DFT results

ThP2O7 in Pa-3 was studied in r²SCAN, where its volume of the conventional unit cell (40 atoms) equals 724.8 Å³ and its volume per atom equals 18.12 Å³. Within MACE-MPA-0 (machine-learned potential), FeRh4Ni in Pm is found to have a unit cell volume (6 atoms) of 80.73 Å³. V$_{4}$GaSnC$_{2}$ in P-6m2 was studied in r²SCAN, where its unit-cell volume (Z = 1) equals 100.3 Å³. Within r2SCAN+U, TlNpNbO$_{6}$ in P-31c is found to have a cell volume V (Z = 2) of 317.3 Å³. LiNCO in R3m was studied in DFT-LDA, where its conventional cell volume (hexagonal axes) equals 119.1 Å³ and its number of atoms in the cell equals 12. Within PET-OMat-S (machine-learned potential), platinum digermanide in P2$_{1}$/c is found to have a unit cell volume of 227.1 Å³ and a number of atoms in the cell of 12. Within r2SCAN+rVV10, SnSbSe4 in P2/m is found to have a unit cell volume (Z = 1) of 159.9 Å³ and a volume per atom of 26.65 Å³. Within MACE-MPA-0 (machine-learned potential), Au$_{3}$Al in P-6m2 is found to have a unit cell volume of 71.43 Å³ and a number of formula units Z of 1. Within r²SCAN, CuMnS$_{4}$ in P2$_{1}$/c is found to have a cell volume V of 205.8 Å³, a number of formula units Z of 2 and a volume per atom of 17.15 Å³. arsenious oxide in P-3m1 was studied in GGA-PBE, where its unit cell volume (5 atoms) equals 59.52 Å³. Within r²SCAN, LiPuRuRh in F-43m is found to have a cell volume (16 atoms) of 251.0 Å³. LaYSe2 in P4/mmm was studied in PET-OMAD-S (machine-learned potential), where its unit cell volume equals 100.7 Å³ and its number of atoms in the cell equals 4. Within HISS, Pd10ZnAg in C2/m is found to have a conventional cell volume of 361.0 Å³, a number of atoms in the cell of 24 and a volume per atom of 15.04 Å³. Within r²SCAN, PbHgTe$_{2}$ in C2/m is found to have a unit cell volume of 759.2 Å³, a number of formula units Z of 6 and a volume per atom of 31.63 Å³. Within r2SCAN+U, Mn3Al2Ge3O12 in Ia-3d is found to have a volume of the conventional unit cell of 1685 Å³, a number of atoms in the cell of 160 and a volume per atom of 10.53 Å³. Within r²SCAN, CaCo2B6 in Immm is found to have a conventional cell volume of 157.7 Å³ and a number of formula units Z of 2. LiScPb$_{2}$O$_{6}$ in R3 was studied in SevenNet-l3i5 (machine-learned potential), where its cell volume V (hexagonal axes) equals 389.7 Å³ and its number of atoms in the cell equals 30. Ru4Al3Ge3 in Cmmm was studied in GGA-PBEsol, where its conventional cell volume (Z = 2) equals 275.0 Å³. Within PET-OMat-S (machine-learned potential), RuPd$_{2}$NiSi$_{8}$ in Cm is found to have a conventional cell volume of 364.2 Å³, a number of atoms in the cell of 24 and a volume per atom of 15.17 Å³. RuBiO$_{3}$ in Pm-3m was studied in GGA-PBEsol, where its unit cell volume (Z = 1) equals 60.52 Å³ and its volume per atom equals 12.10 Å³. Within r²SCAN, Sc$_{3}$CoIn in P6$_{3}$/mmc is found to have a volume of the unit cell of 209.9 Å³ and a number of formula units Z of 2. Within HSE, Ba$_{2}$BiBr in R-3m is found to have a cell volume (hexagonal axes, Z = 3) of 526.6 Å³. rutile germanium(IV) oxide was studied in GGA-PBE, where its unit-cell volume (Z = 2) equals 59.32 Å³ and its volume per atom equals 9.887 Å³. Within HSE12+SOC, SrAuZn$_{3}$ in Fmm2 is found to have a unit cell volume (Z = 4) of 426.9 Å³. Within rSCAN, Hf$_{2}$SnGeO$_{8}$ in Cmm2 is found to have a unit cell volume of 276.5 Å³ and a number of atoms in the cell of 24. Within HSE, ZnIn2S2TeSe in P1 is found to have a cell volume (Z = 1) of 194.0 Å³ and a volume per atom of 27.72 Å³. Within PET-MAD-S 1.6 (machine-learned potential), SrPb$_{5}$Si$_{2}$Cl$_{4}$ in C2/m is found to have a volume of the unit cell of 749.3 Å³ and a number of formula units Z of 2. Within r²SCAN, Hf$_{6}$InGaN in P3m1 is found to have a volume of the conventional unit cell of 169.7 Å³ and a number of atoms in the cell of 9. Within GGA-PBE, RbAu$_{3}$O$_{2}$ in P-3m1 is found to have a volume of the conventional unit cell of 162.9 Å³, a number of atoms in the cell of 6 and a volume per atom of 27.15 Å³. Li2Zn3O4 in P-4m2 was studied in r²SCAN, where its conventional cell volume equals 94.41 Å³ and its number of atoms in the cell equals 9. TiTaGeSi$_{3}$ in C2 was studied in GGA-PBEsol, where its unit cell volume (Z = 2) equals 173.4 Å³ and its volume per atom equals 14.45 Å³. Ca$_{2}$PdPtH$_{8}$ in C2/m was studied in HSE12+SOC, where its cell volume (Z = 2) equals 261.5 Å³.